At the r2SCAN level, Zr$_2$SiO$_6$ (I4$_1$/a, No. 88) shows a magnetic moment of 0.00 μB per formula unit.
At the r2SCAN level, Ca$_2$VNbO$_6$ (calcium vanadium niobium oxide) (P2$_1$/m, No. 11) shows a magnetic moment of 0.00 μB per formula unit.
At the PBEsol level, intermetallic Sc$_5$Bi$_2$ (Pnma, No. 62) (remark: the magnetic order is undecided) shows a magnetic moment of 0.00 μB per formula unit.
At the HSE06 level, ZnSnTe$_2$ (zinc tin telluride) (R3m, No. 160) shows a magnetic moment of 0.00 μB per formula unit.
According to HSE06+D3, KAlGe2O6 (P-31m) has a magnetic moment of 0.00 μB per formula unit.
According to r2SCAN, LiBaSb (P63/mmc) has a magnetic moment of 0.00 μB per formula unit.
At the r2SCAN level, intermetallic MoNi$_4$Cu$_2$Pb (I$\bar{4}$m2, No. 119) shows a magnetic moment of 0.00 μB per formula unit.
According to PBE, intermetallic Mn$_4$Rh (I4/m, No. 87) has a magnetic moment of 0.00 μB per formula unit.
According to r2SCAN, CsAu(IO3)4 (C2) has a magnetic moment of 0.00 μB per formula unit.
At the PBEsol level, intermetallic Fe$_2$In (Cmmm, No. 65) (remark: not the ground state) shows a magnetic moment of 0.00 μB per formula unit.
According to WC, intermetallic IrRhCo$_2$ (P2/m, No. 10) (remark: another spin order may be lower) has a magnetic moment of 4.49 μB per formula unit.
According to r2SCAN, Lu$_3$Ni$_6$Si$_2$ (lutetium nickel silicide) (Im$\bar{3}$m, No. 229) has a magnetic moment of 0.00 μB per formula unit.
At the r2SCAN+rVV10 level, Cs$_3$KHgSe$_3$ (cesium potassium mercury selenide) (Cc, No. 9) shows a magnetic moment of 0.00 μB per formula unit.
At the r2SCAN+U+rVV10 level, Rb3MnGe2Br9 (P-3m1) shows a magnetic moment of 0.00 μB per formula unit.
According to r2SCAN+rVV10, ZnNiF$_6$ (zinc nickel fluoride) (P$\bar{3}$1c, No. 163) has a magnetic moment of 0.00 μB per formula unit.
According to r2SCAN, Be$_2$PCl (Cc, No. 9) has a magnetic moment of 0.00 μB per formula unit.
According to r2SCAN+rVV10, strontium niobium oxynitride (Ima2, No. 46) has a magnetic moment of 0.00 μB per formula unit.
At the r2SCAN+rVV10 level, carbon disulfide (Cmce, No. 64) shows a magnetic moment of 0.00 μB per formula unit.
At the r2SCAN level, intermetallic BaMnGa (P4/nmm, No. 129) (remark: the magnetic order is undecided) shows a magnetic moment of 0.00 μB per formula unit.
At the HSE06 level, TlLaP2S6 (P21/c) shows a magnetic moment of 0.00 μB per formula unit.
According to r2SCAN, VWS2Se2 (P-6m2) has a magnetic moment of 0.99 μB per formula unit.
At the PBE level, BaCo$_9$P$_5$ (barium cobalt phosphide) (P6$_3$/mmc, No. 194) shows a magnetic moment of 0.00 μB per formula unit.
According to PBE, Cr$_2$Pt$_3$P$_2$ (chromium platinum phosphide) (C2/c, No. 15) (remark: another spin order may be lower) has a magnetic moment of 4.98 μB per formula unit.
According to r2SCAN+rVV10, intermetallic SrAg$_2$Bi$_2$ (P4/nmm, No. 129) has a magnetic moment of 0.00 μB per formula unit.
At the revTPSS level, intermetallic MnCd (Pm$\bar{3}$m, No. 221) shows a magnetic moment of 0.00 μB per formula unit.
At the r2SCAN level, Gd2Cu4Ga5P9 (R3m) (remark: the magnetic order is undecided) shows a magnetic moment of 0.03 μB per formula unit.
According to r2SCAN, CaYPt$_4$Si$_4$ (calcium yttrium platinum silicide) (P4mm, No. 99) has a magnetic moment of 0.00 μB per formula unit.
At the MS1 level, intermetallic Ni$_3$Fe (I4/mmm, No. 139) shows a magnetic moment of 5.13 μB per formula unit.
According to r2SCAN, CsTi$_{27}$Mo$_6$C$_{30}$O$_6$ (P$\bar{3}$1m, No. 162) has a magnetic moment of 0.00 μB per formula unit.
According to HSEsol, Bi$_{12}$In$_{20}$TeSe$_{47}$ (P1, No. 1) has a magnetic moment of 0.00 μB per formula unit.
At the r2SCAN level, intermetallic La$_8$Ir$_{24}$Ga$_{15}$Al (Cmm2, No. 35) shows a magnetic moment of 0.00 μB per formula unit.
According to r2SCAN+rVV10, PmCd$_2$F$_7$ (promethium cadmium fluoride) (P6$_3$/mmc, No. 194) (remark: 4f moments left out) has a magnetic moment of 0.00 μB per formula unit.